{"compound": "Sn3S2Se4", "space_group": "C2/m", "method": "r2SCAN+D3(BJ)", "unit cell volume (Z = 2) [Å³]": 454.3, "volume per atom [Å³]": 25.24}
{"compound": "V4Cr", "space_group": "R-3m", "method": "r2SCAN", "unit cell volume (hexagonal axes, Z = 3) [Å³]": 192.0}
{"compound": "TiSn2Se6", "space_group": "C2/m", "method": "PBE+D3(BJ)", "unit cell volume (Z = 2) [Å³]": 430.6}
{"compound": "zinc-blende gallium(III) arsenide", "method": "r2SCAN", "cell volume V (8 atoms) [Å³]": 182.0}
{"compound": "RbAg2AsS4", "space_group": "I222", "method": "HSE06", "conventional cell volume (16 atoms) [Å³]": 420.8}
{"compound": "Tl3AsSe3", "space_group": "R3m", "method": "r2SCAN", "unit-cell volume (hexagonal axes) [Å³]": 632.9, "number of atoms in the cell": 21, "volume per atom [Å³]": 30.14}
{"compound": "MoPd12", "space_group": "Im-3", "method": "r2SCAN-L", "unit cell volume [Å³]": 411.3, "number of atoms in the cell": 26}
{"compound": "Ca2Hf2OF12", "space_group": "Cm", "method": "r2SCAN+rVV10", "cell volume (Z = 2) [Å³]": 607.9}
{"compound": "HfCo2Cu", "space_group": "P4/mmm", "method": "PET-OMat-S (machine-learned potential)", "cell volume V (Z = 1) [Å³]": 52.18}
{"compound": "TaTiSi2C4", "space_group": "P3m1", "method": "HSEsol", "volume of the unit cell (8 atoms) [Å³]": 94.20}
{"compound": "PbHfCSe", "space_group": "P3m1", "method": "LDA", "cell volume (4 atoms) [Å³]": 86.05}
{"compound": "TeSePtS6", "space_group": "Cm", "method": "rev-vdW-DF2", "remark": "doubtful: it relaxed to a cell whose proportions differ from the given one's by over 8%", "conventional cell volume (Z = 2) [Å³]": 394.6}